DFT results

Crystal; Space group; System; Functional; Remark; Result; experiment
SrCaAs2O7; P-1; -; r2SCAN; -; "shear modulus 35.2 GPa; Young's modulus (Y) 89.7 GPa; Poisson's ratio σ 0.27; density ρ 4.19 g cm⁻³; bulk modulus (K) 64.9 GPa; universal elastic anisotropy (A_U) 0.53"; -
KAg2PtF8; P-1; -; r2SCAN; -; theoretical bandgap 0.6 eV; -
Al3PAsSb; C2221; -; PBEsol; -; volume per atom 24 Å3/atom; -
cubic CdS (110)/CuInSe2 (110) heterojunction; -; -; r2SCAN+rVV10 with HSE06 band edges; -; "valence band offset ΔE_v (positive if lower in CuInSe2) -1.12 eV; conduction band offset ΔE_c (positive if lower in CuInSe2) 0.245 eV"; the interface of CdS with CuInSe2: valence band offset = 0.79 eV (in size, (001) face, CdS on decapped CuInSe2(001), photoemission), conduction band offset = 0 eV (in size, film, Cu-poor polycrystalline CuInSe2, chemical-bath CdS, S/Se intermixed interface, inverse photoemission and photoemission)
CdSiO3; Ibam; -; r2SCAN; -; "lowest Γ-point phonon frequency excluding acoustic modes (imaginary reported as negative) -54.20 1/cm; one-third of the trace of the high-frequency dielectric tensor 3.065; isotropically averaged refractive index n(λ → ∞) 1.751"; CdSiO3 (orthorhombic): refractive index = 1.739 (at 589 nm, single value)
Nb2RuPtSn2; I-42d; -; r2SCAN; -; "rms displacement of Sn along c at 298 K 0.066 Å; Sn RMS displacement ⊥ c at 298 K 0.066 Å"; -
CoNi8; I4/mmm; -; r2SCAN+DMFT at 600 K with a fixed double counting; -; "magnetic-ion share of the DMFT DOS at the gap edge where that share is smaller (0 if gapless or if a wide band sets the gap) 0.00 %; average long-lived magnetic moment of the Co atoms from DMFT 1.07 Bohr magnetons"; -
Sr2Cu(PO4)2; C2/m; -; r2SCAN; -; "E_above_hull 0.0 meV per atom; atomisation energy per atom 5.53 eV/atom; density ρ 3.85 g cm⁻³"; -
Sr4Pd4O11; P1; -; r2SCAN; -; K_0 134 GPa; -
La2Ru2Ge2C; C2/m; 99Ru Mössbauer spectrum; r2SCAN; -; "Ru Mössbauer shift δ (w.r.t. Ru metal) -0.18 mm/s; e²qQ for Ru 0.15 mm/s; V_zz at the Ru nucleus 1.98 ×10²¹ V/m²; asymmetry parameter of the electric field gradient at Ru 0.96"; -
RbCdAlF6; Imma; -; r2SCAN; -; "electron density-of-states effective mass 0.63 m_0; electron effective density of states (Nc) at 300 K 1.3e+19 cm⁻³; energy separation to the next conduction band 2.66 eV; hole effective mass 4.1 m_0; effective hole mass for density of states calculations 8.9 m_0; VB effective density of states at 300 K 6.6e+20 cm⁻³"; -
BaCuSi2P3; P21/m; Se_P, site 4f at 0.38 0.55 0.25; r2SCAN with HSE06 band edges; further charges may be stable; "E(-1/+1) - E_VBM 1.00 eV; E_CBM - E(-1/+1) 0.14 eV"; -
CuMnIn4Se8; R3m; -; r2SCAN+rVV10; -; "shear modulus 18.8 GPa; Young's modulus (Y) 51.6 GPa; Poisson's ratio σ 0.37; density ρ 5.89 g cm⁻³; bulk modulus (K) 66.0 GPa; universal elastic anisotropy (A_U) 2.9"; -
BaAg2GeSe4; I222; mobile electrons; r2SCAN + SOC; The undoped crystal's own electrons and holes change the coefficient by 10 μV/K or more up to 10¹⁸ per cm³ at 600 K and up to 10¹⁹ at 900 K, and the second set's often at heavier doping and lower temperature too. Those values hang on the gap, and on giving electrons and holes the same relaxation time. r2SCAN usually makes a gap too narrow. HSE06 gives these bands a gap of 0.93 eV; "Seebeck coefficient (1e+18 cm⁻³ doping, 900 K) -63 μV/K; Seebeck coefficient (1e+19 cm⁻³ doping, 900 K) -306 μV/K; Seebeck coefficient (1e+20 cm⁻³ doping, 900 K) -193 μV/K; Seebeck coefficient (1e+21 cm⁻³ doping, 900 K) -81 μV/K"; -
MgBe2Te3; Cmc21; -; vdW-DF3-opt2; -; "density ρ 4.58 g cm⁻³; signed distance to the hull of all other phases (positive above) 32 meV per atom"; -
NiH6I2; C2/m; -; r2SCAN+rVV10; -; "E_above_hull 96 meV per atom; atomisation energy per atom 2.45 eV/atom; density ρ 3.22 g cm⁻³; formation energy E_f calculated with spin–orbit coupling (SOC) -0.016 eV/atom"; -